Simulation summary

According to r2SCAN+rVV10, a zinc-blende AlSb(110)/perovskite LaRhO3(100) junction has a work per unit area to separate the interface into two free surfaces of 2.08 J/m², a smallest cross-interface atomic separation of 1.75 Å and an interface dipole barrier of 0.24 eV.

At the r2SCAN+rVV10 level, a trigonal Se(10-10)/cubic GaAs(110) junction shows a work per unit area to separate the interface into two free surfaces of 0.440 J/m², a smallest cross-interface atomic separation of 2.40 Å and an interface dipole barrier of -0.0819 eV.

At the r2SCAN+rVV10 level, a cubic La2Hf2O7(110)/cuprite Cu2O(110) junction shows a work per unit area to separate the interface into two free surfaces of 1.22 J/m², a smallest cross-interface atomic separation of 1.77 Å and an interface dipole barrier of -1.39 eV.

According to r2SCAN+rVV10, a rock-salt MgO(100)/hexagonal AlN(10-10) junction has a reversible work per unit area to separate the interface into two free surfaces of 1.39 J/m², a min. cross-interface atomic distance of 1.83 Å and an interface dipole potential step of -1.55 eV.

According to r2SCAN+rVV10, a β-Mo2N(101)/cubic BP(110) junction (remark: this method failed a lab check: work of separation) has a work per unit area to separate the interface into two free surfaces of 3.71 J/m².

According to r2SCAN+rVV10, I41/amd Sn(100) on P-421c Pd4Se(100) has a work per unit area to separate the interface into two free surfaces of 2.99 J/m² and a smallest cross-interface atomic separation of 2.56 Å.

At the r2SCAN+rVV10 level, Fm-3m PbSe(111) on R-3m GeSb2Te4(0001) shows a work per unit area to separate the interface into two free surfaces of 0.354 J/m², a smallest cross-interface atomic separation of 3.46 Å and an interface dipole barrier of -0.217 eV.

At the r2SCAN+rVV10 level, a cubic LaH2(111)/cubic PbTe(111) junction (remark: this method failed a lab check: work of separation) shows a work per unit area to separate the interface into two free surfaces of 1.33 J/m².

At the r2SCAN+rVV10 level, R-3m RbLaSe2(0001) on P-3m1 TiS2(0001) shows a work per unit area to separate the interface into two free surfaces of 0.38 J/m², a smallest cross-interface atomic separation of 3.25 Å and an interface dipole barrier of -3.51 eV.

According to r2SCAN+rVV10, a hexagonal CdS(11-20)/monoclinic LaVO4(001) junction has a work per unit area to separate the interface into two free surfaces of 0.631 J/m², a smallest cross-interface atomic separation of 2.26 Å and an interface dipole barrier of 0.316 eV.

At the r2SCAN+rVV10 level, an orthorhombic Pd2B(101)/TiO2(101) (I4_1/amd) junction (remark: this method failed a lab check: work of separation) shows a work per unit area to separate the interface into two free surfaces of 0.92 J/m².

According to r2SCAN+rVV10, F-43m ZnS(100) on Fm-3m MnSe(100) has a work per unit area to separate the interface into two free surfaces of 0.954 J/m², a smallest cross-interface atomic separation of 2.64 Å and an interface dipole barrier of 0.271 eV.

According to r2SCAN+rVV10, a body-centered tetragonal In(101)/fluorite CaF2(111) junction (remark: this method failed a lab check: work of separation) has a work per unit area to separate the interface into two free surfaces of 0.289 J/m².

At the r2SCAN+rVV10 level, a rhombohedral SnSb2Te4(0001)/hexagonal WSe2(0001) junction shows a work per unit area to separate the interface into two free surfaces of 0.268 J/m², a smallest cross-interface atomic separation of 3.67 Å and an interface dipole barrier of 0.00664 eV.

According to r2SCAN+rVV10, Cu(001) in contact with PbF2(110) (fluorite type) (remark: this method failed a lab check: a work of adhesion's change between two substrates) has a reversible work per unit area to separate the interface into two free surfaces of 0.580 J/m², a work of adhesion Wad (at most 2γ_metal) of 0.579 J/m² and a contact angle of 136 degrees.

At the r2SCAN+rVV10 level, P6422 TaSi2(0001) on R-3m RbYS2(0001) (remark: this method failed a lab check: work of separation) shows a work per unit area to separate the interface into two free surfaces of 0.30 J/m².